Simulation summary

- Nd2O2Se (space group P-3m1), electrons: r²SCAN + SOC maximum power factor per unit relaxation time (PF/τ) at 300 K 6.5 ×10¹⁰ W/(m K² s), maximum power factor per unit relaxation time (PF/τ) at 600 K 17 ×10¹⁰ W/(m K² s), maximum power factor per unit relaxation time (PF/τ) at 900 K 30 ×10¹⁰ W/(m K² s)
- Zn2Ti3O8 (space group C2/m), holes: HSE06 + SOC maximum power factor per unit relaxation time (PF/τ) at 300 K 19 ×10¹⁰ W/(m K² s), maximum power factor per unit relaxation time (PF/τ) at 600 K 31 ×10¹⁰ W/(m K² s), maximum power factor per unit relaxation time (PF/τ) at 900 K 35 ×10¹⁰ W/(m K² s)
- NbSiSb (space group P4/nmm), electrons: HSE06 + SOC maximum power factor per unit relaxation time (PF/τ) at 600 K 1.9 ×10¹⁰ W/(m K² s), maximum power factor per unit relaxation time (PF/τ) at 900 K 2.4 ×10¹⁰ W/(m K² s)
- Ag3CrO4Cl (space group P4/nmm), electrons: r²SCAN + SOC (remark: The undoped crystal's own electrons and holes change the coefficient by 10 μV/K or more up to 10¹⁸ per cm³ at 900 K, and the second set's often at heavier doping and lower temperature too. Those values hang on the gap, and on giving electrons and holes the same relaxation time. r2SCAN usually makes a gap too narrow. HSE06 gives these bands a gap of 2.25 eV) maximum power factor per unit relaxation time (PF/τ) at 300 K 9.6 ×10¹⁰ W/(m K² s), maximum power factor per unit relaxation time (PF/τ) at 600 K 20 ×10¹⁰ W/(m K² s), maximum power factor per unit relaxation time (PF/τ) at 900 K 27 ×10¹⁰ W/(m K² s)
- potassium yttrium copper sulfide (KY2CuS4) (space group Cmcm), electrons: HSE06 + SOC maximum power factor per unit relaxation time (PF/τ) at 300 K 5.5 ×10¹⁰ W/(m K² s), maximum power factor per unit relaxation time (PF/τ) at 600 K 15 ×10¹⁰ W/(m K² s), maximum power factor per unit relaxation time (PF/τ) at 900 K 25 ×10¹⁰ W/(m K² s)
- HfPtSi (space group Pnma), holes: HSE06 + SOC maximum power factor per unit relaxation time (PF/τ) at 300 K 13 ×10¹⁰ W/(m K² s), maximum power factor per unit relaxation time (PF/τ) at 600 K 20 ×10¹⁰ W/(m K² s), maximum power factor per unit relaxation time (PF/τ) at 900 K 20 ×10¹⁰ W/(m K² s)
- barium magnesium zinc fluoride (BaMgZn2F8) (space group P-1), electrons: HSE06 + SOC maximum power factor per unit relaxation time (PF/τ) at 300 K 3.1 ×10¹⁰ W/(m K² s), maximum power factor per unit relaxation time (PF/τ) at 600 K 8.6 ×10¹⁰ W/(m K² s), maximum power factor per unit relaxation time (PF/τ) at 900 K 16 ×10¹⁰ W/(m K² s)
- ordered In0.75Al0.25Sb (space group I-42m), holes: HSE06 + SOC maximum power factor per unit relaxation time (PF/τ) at 300 K 4.6 ×10¹⁰ W/(m K² s), maximum power factor per unit relaxation time (PF/τ) at 600 K 14 ×10¹⁰ W/(m K² s), maximum power factor per unit relaxation time (PF/τ) at 900 K 29 ×10¹⁰ W/(m K² s)
- barium lanthanum gold oxide (BaLaAuO3) (space group Cmcm), electrons: r²SCAN + SOC maximum power factor per unit relaxation time (PF/τ) at 300 K 11 ×10¹⁰ W/(m K² s), maximum power factor per unit relaxation time (PF/τ) at 600 K 21 ×10¹⁰ W/(m K² s), maximum power factor per unit relaxation time (PF/τ) at 900 K 29 ×10¹⁰ W/(m K² s)
- ordered Ba1.5Sr0.5Si (space group Pmc21), holes: HSE06 + SOC maximum power factor per unit relaxation time (PF/τ) at 300 K 7.3 ×10¹⁰ W/(m K² s), maximum power factor per unit relaxation time (PF/τ) at 600 K 18 ×10¹⁰ W/(m K² s)
- vacancy-ordered double perovskite cesium hexabromotellurate(IV), electrons: r²SCAN + SOC maximum power factor per unit relaxation time (PF/τ) at 300 K 11 ×10¹⁰ W/(m K² s), maximum power factor per unit relaxation time (PF/τ) at 600 K 25 ×10¹⁰ W/(m K² s), maximum power factor per unit relaxation time (PF/τ) at 900 K 33 ×10¹⁰ W/(m K² s)
- Ag2HgSnSe2S2 (space group Fmm2), electrons: r²SCAN + SOC (remark: The undoped crystal's own electrons and holes change the coefficient by 10 μV/K or more up to 10¹⁸ per cm³ at 300 K, up to 10¹⁹ at 600 K and up to 10¹⁹ at 900 K, and the second set's often at heavier doping and lower temperature too. Those values hang on the gap, and on giving electrons and holes the same relaxation time. r2SCAN usually makes a gap too narrow. HSE06 gives these bands a gap of 0.59 eV) maximum PF/τ at 300 K with a Seebeck coefficient of at least 100 μV/K in magnitude 0.54 ×10¹⁰ W/(m K² s)
- AgCu2NbSe4 (space group P-42m), holes: r²SCAN + SOC maximum power factor per unit relaxation time (PF/τ) at 300 K 8.8 ×10¹⁰ W/(m K² s), maximum power factor per unit relaxation time (PF/τ) at 600 K 26 ×10¹⁰ W/(m K² s), maximum power factor per unit relaxation time (PF/τ) at 900 K 42 ×10¹⁰ W/(m K² s)
- β-copper monoiodide (space group P63mc), electrons: r²SCAN + SOC maximum power factor per unit relaxation time (PF/τ) at 300 K 1.7 ×10¹⁰ W/(m K² s), maximum power factor per unit relaxation time (PF/τ) at 600 K 4.7 ×10¹⁰ W/(m K² s), maximum power factor per unit relaxation time (PF/τ) at 900 K 8.5 ×10¹⁰ W/(m K² s)
- magnesium tantalum oxide (Mg2Ta2O7) (space group P-1), holes: HSE06 + SOC maximum power factor per unit relaxation time (PF/τ) at 300 K 13 ×10¹⁰ W/(m K² s), maximum power factor per unit relaxation time (PF/τ) at 600 K 25 ×10¹⁰ W/(m K² s), maximum power factor per unit relaxation time (PF/τ) at 900 K 29 ×10¹⁰ W/(m K² s)
- calcium thorium bromide (CaThBr6) (space group Pmma), holes: HSE06 + SOC maximum power factor per unit relaxation time (PF/τ) at 300 K 4.2 ×10¹⁰ W/(m K² s), maximum power factor per unit relaxation time (PF/τ) at 600 K 7.9 ×10¹⁰ W/(m K² s), maximum power factor per unit relaxation time (PF/τ) at 900 K 11 ×10¹⁰ W/(m K² s)